First-principles data

formula, space group, system, theory, remark, result, experimental value
K5CmO5, "C2/m, monoclinic", -, r²SCAN, -, energy above the convex hull 0.0 meV/atom; cohesive energy E_c 3.81 eV/atom; D_calc 4.13 g/cm³; M_tot 0.00 μB per formula unit; energy of formation including the spin-orbit interaction -1.825 eV/atom, -
LiZrP, I4/mmm, -, r²SCAN, -, Zr 4d orbital occupancy per atom 3.2; mean energy of the filled zirconium 4d states measured from the Fermi level -2.66 eV; P 3p orbital occupancy per atom 4.0; mean energy of the filled phosphorus 3p states measured from the Fermi level -3.79 eV, -
K3YTa2O8, P-3m1, -, r²SCAN, -, energy above the convex hull 59 meV/atom; cohesive energy E_c 6.14 eV/atom; D_calc 4.71 g/cm³; energy of formation including the spin-orbit interaction -2.902 eV/atom, -
lithium dihydrogen phosphite (LiH2PO3), "Pna2_1, orthorhombic", -, r²SCAN, -, square root of the a-axis mean-square displacement of Li at 298 K 0.122 angstrom; root-mean-square displacement of lithium atoms along b at 298 K 0.144 angstrom; u_rms of Li along c at 298 K 0.134 angstrom; square root of the a-axis mean-square displacement of H at 298 K 0.191 angstrom; root-mean-square displacement of hydrogen atoms along b at 298 K 0.164 angstrom; u_rms of H along c at 298 K 0.188 angstrom, -
Hf6GeAs3P2, "C2/m, monoclinic", -, r²SCAN, -, maximum ρλ over the transport axes 32.7 ×10⁻¹⁶ Ω m², -
KCuBi2O2Se2, "P-4m2, tetragonal", -, AM05, doubtful, orientationally averaged effective hole mass (harmonic average) 0.772 mₑ, -
Zn2(NH2)F3, "Cmcm, orthorhombic", -, HSE06, -, theoretical minimum direct band gap 5.13 eV, -
CuNiMnSe3, "P2_1/m, monoclinic", -, r2SCAN+rVV10, -, ħω_p 2.44 eV; root mean square (RMS) electron velocity on the Fermi surface 3.14 ×10⁵ m/s; figure of merit ρ_0λ 27.9 ×10⁻¹⁶ Ω m²; lowest Drude plasma frequency 1.39 eV; maximum plasma energy ħω_p 3.57 eV; ρ_0λ along the best axis 13.7 ×10⁻¹⁶ Ω m², -
YFeRhSi2, "I-4m2, tetragonal", -, r²SCAN, -, volume 15.8 Å3/atom, -
cristobalite-like germanium diselenide, "I-42d, tetragonal", -, r2SCAN+SOC, -, undoped Seebeck coefficient at 900 K in the density-of-states scattering model -475 μV/K, -
HfFeGe2, "P4/nmm, tetragonal", -, r²SCAN, -, electronic density of states N(E_F) with SO coupling 0.39 per eV per atom, -
Mo, Im-3m, -, r²SCAN, -, maximum phonon frequency 268 cm^-1; ⟨ω_ph⟩ 193 cm^-1; Θ_D from the first moment of the phonon DOS 371 K; maximum phonon gap width Δω_max 0 cm^-1; zero-point energy correction 35.9 meV/atom; specific heat capacity at constant volume c_V (T = 298 K) 0.241 kJ/(kg K), Debye temperature 379 K (calorimetric)
Cd4TeSe3, P-43m, Se 3d5/2 core level, HSE06, -, core-electron binding energy (CEBE) measured from the VB top 52.39 eV, -
C14H13BrCl2N2O2PtS, "P-1, triclinic", -, r2SCAN+rVV10, -, energy above the convex hull 302 meV/atom; cohesive energy E_c 4.81 eV/atom; D_calc 2.42 g/cm³; energy of formation including the spin-orbit interaction -0.168 eV/atom, -
bowieite (rhodium(III) sulfide), -, S 2p3/2 XPS peak, HSE06, -, core-electron binding energy (CEBE) measured from the VB top 161.39 eV, -
SbSe2, "Pa-3, cubic", -, PET-MAD-S 1.6 (machine-learned potential), doubtful: it includes the strain energy of another functional's geometry, total-energy difference E − E_C2/m 245.2 meV/atom, -
LiGaP2Se6, "P-31c, trigonal", -, r2SCAN+rVV10 shifted to the HSE06 gap, -, refractive index in the long-wavelength limit 2.77; high-frequency dielectric constant 7.67; refractive index at a wavelength of 589 nm 3.10; long-wavelength refractive-index anisotropy 0.443; 589 nm birefringence 0.645; threshold energy for direct absorption of 1 per micrometer 2.31 eV, -
TaIrCo, P63/mmc, "(10-10) surface, 14.6 Å film", PBEsol, -, electron work function 3.88 eV, -
a-Hf0.93Al0.07O0.786N0.786, -, -, r2SCAN+rVV10, a learned potential made the glass; this method failed its lab check; its conductivities tend to be low, 600 K thermal conductivity by the Allen-Feldman (AF) method 0.957 W/(m·K), -
Hf4RuRh3, P4/mmm, -, r²SCAN, -, reflectance (λ = 450 nm) 35 %; reflectance (λ = 550 nm) 37 %; reflectance (λ = 633 nm) 48 %; reflectance (λ = 650 nm) 49 %, -
Y6Bi2SbSe3, "C2/m, monoclinic", -, r2SCAN+rVV10, -, reflectance (λ = 450 nm) 36 %; reflectance (λ = 550 nm) 29 %; reflectance (λ = 633 nm) 29 %; reflectance (λ = 650 nm) 29 %, -
Rb2ThF6, "P-62m, hexagonal", -, r²SCAN, -, "largest thickness-shear coupling k² 4.5 %; maximum clamped-film piezoelectric constant e_31,f 0.31 C m⁻²; (e_31,f²/ε)_max 1.8 GPa", -
Cu5Sn, C2/m, -, r²SCAN, -, frequency of the lowest Γ-point optical mode (negative values denote imaginary frequencies) 85.35 cm^-1, -
Ta6MoW4Ir, Imm2, -, SevenNet-l3i5 (machine-learned potential), -, frequency of the lowest Γ-point optical mode (negative values denote imaginary frequencies) 50.82 cm^-1, -
Sr3Ge2N2, "P2_1/m, monoclinic", mobile electrons, HSE06+SOC, -, 900 K Seebeck coefficient when doped to 1e+18 carriers per cubic centimeter -8 μV/K; 900 K Seebeck coefficient when doped to 1e+19 carriers per cubic centimeter -8 μV/K; 900 K Seebeck coefficient when doped to 1e+20 carriers per cubic centimeter -8 μV/K; 900 K Seebeck coefficient when doped to 1e+21 carriers per cubic centimeter -4 μV/K, -
layered perovskite calcium pyroniobate, "P2_1, monoclinic", -, r²SCAN, -, maximum phonon frequency 893 cm^-1; zone-center wavenumber ν_LO of the highest longitudinal mode 889 cm^-1; ⟨ω_ph⟩ 353 cm^-1; Θ_D from the first moment of the phonon DOS 677 K; maximum phonon gap width Δω_max 12 cm^-1; zero-point energy correction 65.7 meV/atom, -
CrP2O6, C2/c, -, HSE06, -, maximum local magnetic moment 3.18 μB; magnetization 0.00 T; energy gain of the FM state over the most stable alternative spin configuration -14 meV per magnetic atom, -
MgGeP2(110)/CuAlSe2(110) interface, -, -, HSE06, not checked against measurements, valence band offset E_v(MgGeP2) − E_v(CuAlSe2) -0.09 eV; conduction band offset E_c(MgGeP2) − E_c(CuAlSe2) -0.32 eV, -
CrFeRh2, "I4/mmm, tetragonal", -, r²SCAN, -, bulk modulus B 206 GPa, -
In3AlN4, Cm, "(001) surface, ending in half a plane of In over N, from the bulk band edges", HSE06, -, surface EA 3.43 eV, -
HfMn, "Fd-3m, cubic", -, r²SCAN, -, principal EFG component V_zz at the Hf site -18.4 ×10²¹ V/m²; asymmetry parameter of the electric field gradient at Hf 0.81; Hf NQCC (absolute value) 1499 MHz; max. NQR freq. (Hf) 299 MHz, -
Tl2HgCl4, "Pbam, orthorhombic", -, r2SCAN+rVV10, -, energy above the convex hull 22 meV/atom; cohesive energy E_c 2.59 eV/atom; D_calc 6.20 g/cm³; energy of formation including the spin-orbit interaction -1.001 eV/atom, -